r²SCAN+rVV10 run on non-crystalline Si–B–P–Zn–O (18 at.% Si, 8.3 at.% B, 5.9 at.% P, 2.4 at.% Zn and 65.5 at.% O) (remark: a learned potential made the glass) finished: high-frequency dielectric constant = 2.22, static dielectric constant = 4.42
r²SCAN+rVV10 run on amorphous As42Ge13Te25Se20 (remark: a learned potential made the glass) finished: high-frequency dielectric constant = 12.5, static dielectric constant = 18.5
r²SCAN+rVV10 run on amorphous Ge36Si14Se50 (remark: a learned potential made the glass) finished: high-frequency dielectric constant = 10.3, static dielectric constant = 16.4
r²SCAN+rVV10 run on non-crystalline Zn–In–Ga–Si–O (19.5 at.% Zn, 8.5 at.% In, 7.2 at.% Ga, 7.2 at.% Si and 57.5 at.% O) (remark: a learned potential made the glass) finished: high-frequency dielectric constant = 3.60, static dielectric constant = 11.3
r²SCAN+rVV10 run on non-crystalline GeAsSe (atomic ratio Ge:As:Se = 31:19:50) (remark: a learned potential made the glass) finished: high-frequency dielectric constant = 9.22, static dielectric constant = 13.7
r²SCAN+rVV10 run on non-crystalline Zn–Ge–In–Sn–O (20.5 at.% Zn, 10.7 at.% Ge, 5.3 at.% In, 4.5 at.% Sn and 58.9 at.% O) (remark: a learned potential made the glass) finished: high-frequency dielectric constant = 3.86, static dielectric constant = 14.1
r²SCAN+rVV10 run on non-crystalline GeSbS (atomic ratio Ge:Sb:S = 8:24:68) (remark: a learned potential made the glass) finished: high-frequency dielectric constant = 6.93, static dielectric constant = 14.6
r²SCAN+rVV10 run on non-crystalline GeS (atomic ratio Ge:S = 17:83) (remark: a learned potential made the glass) finished: high-frequency dielectric constant = 4.48, static dielectric constant = 5.34
r²SCAN+rVV10 run on non-crystalline Zr–La–Ti–Si–O (17.8 at.% Zr, 9.1 at.% La, 4.2 at.% Ti, 3.8 at.% Si and 65.2 at.% O) (remark: a learned potential made the glass) finished: high-frequency dielectric constant = 4.26, static dielectric constant = 20.7
r²SCAN+rVV10 run on non-crystalline Nb–Ta–Te–O (10.9 at.% Nb, 2.2 at.% Ta, 18.1 at.% Te and 68.8 at.% O) (remark: a learned potential made the glass) finished: high-frequency dielectric constant = 4.71, static dielectric constant = 28.7
r²SCAN+rVV10 run on non-crystalline Zn18.8In13.1Ga11.8O56.2 (remark: a learned potential made the glass) finished: high-frequency dielectric constant = 4.15, static dielectric constant = 14.2
r²SCAN+rVV10 run on non-crystalline Si–Zn–O (25.9 at.% Si, 11.1 at.% Zn and 63 at.% O) (remark: a learned potential made the glass) finished: high-frequency dielectric constant = 2.44, static dielectric constant = 5.57
r²SCAN+rVV10 run on non-crystalline Al–Ba–O–N (40.7 at.% Al, 5 at.% Ba, 31 at.% O and 23.4 at.% N) (remark: a learned potential made the glass) finished: high-frequency dielectric constant = 3.55, static dielectric constant = 10.2
r²SCAN+rVV10 run on non-crystalline Hf–Zr–Y–O (15.1 at.% Hf, 13.1 at.% Zr, 6.2 at.% Y and 65.6 at.% O) (remark: a learned potential made the glass) finished: high-frequency dielectric constant = 4.46, static dielectric constant = 21.9
r²SCAN+rVV10 run on amorphous In72Si22Ge6 oxide (remark: a learned potential made the glass) finished: high-frequency dielectric constant = 3.79, static dielectric constant = 12.4
r²SCAN+rVV10 run on non-crystalline GeSbSe (atomic ratio Ge:Sb:Se = 23:23:54) (remark: a learned potential made the glass) finished: high-frequency dielectric constant = 10.5, static dielectric constant = 22.3